First-principles data

- Ba2Si [Pnma]: PBEsol magnetic moment 0.00 μB per formula unit
- ZnRe [R3̄m]: r2SCAN magnetic moment 0.00 μB per formula unit
- InY₂Ge₂ [P4/mbm]: r2SCAN magnetic moment 0.00 μB per formula unit
- Al₂MnS₂Se₂ [P1]: r2SCAN+rVV10 (remark: another spin order may be lower) magnetic moment 5.00 μB per formula unit
- SrN₂ [I4/mmm]: r2SCAN magnetic moment 0.00 μB per formula unit
- tetrataenite (NiFe): r2SCAN magnetic moment 3.53 μB per formula unit
- Cu₄AgDy [F4̄3m]: r2SCAN (remark: other calculations of this phase find no net moment) magnetic moment 4.93 μB per formula unit
- SF₇B [P3₁]: HSE06+D3 magnetic moment 0.00 μB per formula unit
- CaFeCoSi2 [I-4m2]: r2SCAN (remark: the magnetic order is undecided) magnetic moment 0.00 μB per formula unit
- CsCl-type RuSc: r2SCAN magnetic moment 0.00 μB per formula unit
- K2CdSnTe4 [I-42m]: r2SCAN+rVV10 magnetic moment 0.00 μB per formula unit
- Cr₄FeMgO₈ [F4̄3m]: r2SCAN+U magnetic moment 2.00 μB per formula unit
- Lu5Re2O12 [C2/m]: r2SCAN magnetic moment 0.00 μB per formula unit
- CsBa₃HfTa₂O₁₂B [P4bm]: r2SCAN magnetic moment 0.00 μB per formula unit
- NaCu2P2 [I4/mmm]: r2SCAN magnetic moment 0.00 μB per formula unit
- CuPt₄Ni₃ [P4/mmm]: MVS (remark: another spin order may be lower) magnetic moment 4.21 μB per formula unit
- Na2TaVO6 [P4/mmm]: PBE+U magnetic moment 0.00 μB per formula unit
- Pb₃BaLi₂ [P6/mmm]: r2SCAN magnetic moment 0.00 μB per formula unit
- Li7LaP2 [R-3m]: r2SCAN magnetic moment 0.00 μB per formula unit
- Pt₃Te [R3̄]: r2SCAN+D4 magnetic moment 0.00 μB per formula unit
- Ag2SiS3 [P21/c]: r2SCAN magnetic moment 0.00 μB per formula unit
- Pt₅Pd₅Co₂ [C2/m]: r2SCAN magnetic moment 7.54 μB per formula unit
- Ba₄As₃ [I4̄3d]: r2SCAN+rVV10 magnetic moment 0.34 μB per formula unit
- Cu₅LiSi₂ [P2₁/m]: r2SCAN magnetic moment 0.00 μB per formula unit
- Ga₃ScN₄ [Pmc2₁]: r2SCAN magnetic moment 0.00 μB per formula unit
- Zn₃LaP₃ [Pnma]: r2SCAN+rVV10 magnetic moment 0.00 μB per formula unit
- FeCo [R3̄m]: LDA magnetic moment 4.30 μB per formula unit
- TaZrB₂N [R3m]: r2SCAN magnetic moment 0.00 μB per formula unit
- AlCuTi [Imma]: r2SCAN magnetic moment 1.3 μB per formula unit
- Pd₂BaS₄ [P2₁/m]: r2SCAN+rVV10 magnetic moment 0.00 μB per formula unit
- RhZn3Sb3 [P63/mmc]: r2SCAN+rVV10 magnetic moment 0.00 μB per formula unit
- CrNaCs₂F₆ [R3̄m]: r2SCAN+U (remark: the magnetic order is undecided) magnetic moment 3.0 μB per formula unit